Within r2SCAN, BaCuO7Te2 (space group No. 40) (at 600 K) is found to have a median phonon group velocity (heat-carrying modes, κ_max direction) of 2.2 km/s and a median lifetime of phonons carrying heat along the best-conducting direction of 3.9 ps.
CaZnGa2Al (space group I-4m2) (+3% biaxial strain in the (001) plane) was studied in HSE06, where its mean density of states in a window of roughly ±0.2 eV centred on E_F equals 0.200 states/eV per atom and its ⟨σ_∥⟩ (tension positive) equals 3.660 GPa.
Within r2SCAN, the (2 0 1) face of MgPt2Be2 intermetallic (space group No. 127) is found to have a work function φ of 4.47 eV.
a-(GeO2)0.883(Bi2O3)0.117 was studied in r2SCAN+rVV10 (remark: a learned potential made the glass), where its mean Born charge of Bi equals 3.66 e, its mean Born charge of Ge equals 3.44 e and its mean Born charge of O equals -1.84 e.
CSi12Y20 (space group No. 10) was studied in r2SCAN, where its number of interstitial electrons per formula unit equals 0.77.
magnesium iron rhodium oxide (MgFeRhO4) (space group No. 91) was studied in r2SCAN+U, where its mean vibrational wavenumber of the Mg sublattice equals 339 cm-1, its mean vibrational wavenumber of the Fe sublattice equals 264 cm-1, its mean vibrational wavenumber of the Rh sublattice equals 258 cm-1 and its mean vibrational wavenumber of the O sublattice equals 469 cm-1.
Within r2SCAN, a film of crystalline MoWN2 on amorphous HfSiO4, interfacial oxygen 7 nm⁻² (remark: a learned potential made the glass; this method failed its lab check) is found to have an effective workfunction Φ_eff of 4.826 eV.
CaSiO2S (space group P4mm) was studied in LAK, where its cell volume per atom equals 13.5 Å^3/atom.
Within r2SCAN, ZrIr2Zn (space group P4/mmm) (+1.5% biaxial strain in the (110) plane) is found to have a lowest Γ-point phonon frequency excluding acoustic modes (imaginary reported as negative) of 112.0 cm-1.
TiV2Mo6 intermetallic (space group No. 12) was studied in r2SCAN, where its interband ε_2 at 3 eV equals 22 and its interband ε_2 at 5 eV equals 16.
GeIn2S (space group No. 122) was studied in G₀W₀@r2SCAN, with spin-orbit coupling where it matters, at 300 K, where its DOS mass of holes m_dh from G0W0 quasiparticle bands equals 1.72 mₑ.
potassium manganese tungsten oxide (K2MnW3O12) (space group No. 166) was studied in r2SCAN+U, where its μ_0M equals 0.14 T.
TiVGa2 intermetallic (space group No. 123) was studied in r2SCAN, where its interband ε_2 at 0.5 eV equals 41, its interband ε_2 at 0.75 eV equals 33, its interband ε_2 at 1 eV equals 35, its interband ε_2 at 1.25 eV equals 24, its interband ε_2 at 1.5 eV equals 22 and its interband ε_2 at 2 eV equals 18.
Within LDA, barium strontium gold phosphide (BaSrAuP) (space group No. 216) is found to have an electron effective mass of 0.12 mₑ.
C17H15BrO2S (space group No. 2) was studied in r2SCAN+rVV10, where its principal EFG component V_zz at the S site equals -19.3 ×10²¹ V/m², its S quadrupolar asymmetry parameter η_Q equals 0.19, its magnitude of the S quadrupole coupling constant equals 32.4 MHz, its highest nuclear quadrupole resonance frequency of sulfur equals 16.3 MHz, its principal EFG component V_zz at the Br site equals 72.9 ×10²¹ V/m² and its Br quadrupolar asymmetry parameter η_Q equals 0.08.
yttrium manganese ruthenium silicide (Y2MnRuSi2) (space group No. 115) was studied in r2SCAN, where its DOS at E_F equals 0.38 per eV per atom.
The (100) surface of NbWGe2Si2 (space group C2/m) (8.1 Å film) was studied in SevenNet-l3i5 (machine-learned potential), where its specific surface energy equals 1.01 J/m2.
Within r2SCAN+rVV10, the (20-1) surface of 1T'-TaTe2 (space group C2/m) (ending in Te over Te and Te) is found to have a displacement of surface tellurium atoms away from the middle of the slab of -0.01 angstrom.
Within r2SCAN+rVV10, BiSiTe3 (space group No. 162) is found to have a basal-plane hole effective mass of 0.91 mₑ and a c-axis hole mass m_h,c of 0.39 mₑ.
Within r2SCAN, HfPtAg (space group P4/nmm) is found to have a shortest Hf–Pt bond length of 2.74 angstrom and a d_NN(Ag–Ag) of 2.82 angstrom.
ScNbPd2Sn2 intermetallic (space group No. 160) was studied in r2SCAN, where its modulus of elasticity in shear equals 57 GPa and its Young's modulus (Y) equals 148 GPa.
Within r2SCAN with HSE06 band edges, an Al substitutional on Si in La5Li5N12Si4 (space group No. 117) (in the growth that favours it most) (remark: further charges may be stable) is found to have a formation energy ΔE_f with the Fermi level at the center of the bandgap of 0.60 eV.
Ag4Zn2Ga intermetallic (space group No. 65) was studied in r2SCAN, where its DOS at E_F equals 0.30 per eV per atom.
Within r2SCAN with HSE06 band edges, a film of Nb3Mo on amorphous HfO2 (remark: a learned potential made the glass; doubtful) is found to have a Φ_Bp of 4.116 eV.